DFT results

Rh5Pb (P2/m) | HSE | cell volume V: 89.14 Å³ | number of atoms in the cell: 6
orthorhombic-I HfO2 | r²SCAN | cell volume V: 265.1 Å³ | number of atoms in the cell: 24 | volume per atom: 11.05 Å³